First-principles data

According to DFT (r2SCAN), the Ca2O8Se3(0 1 0) surface (space group P-1) (outermost layer O, subsurface O, Se and Se, from the bulk band edges) has a VBM depth below vacuum of 6.69 eV.
At the DFT (r2SCAN) level, the (110) surface of InAlSb2 (space group I-42d) shows a VBM depth below vacuum of 4.93 eV.
At the r2SCAN+rVV10 level, the (001) surface of FeRhS4 (space group P21/c) (11.0 Å film) shows a VBM depth below vacuum of 4.94 eV.
At the hybrid DFT (HSE06) level, the ordered Sn0.5Ge0.5Te(10-14) surface (space group R-3m) (outermost layer SnGeTe2, subsurface SnGeTe2, from the bulk band edges) shows a VBM depth below vacuum of 4.14 eV.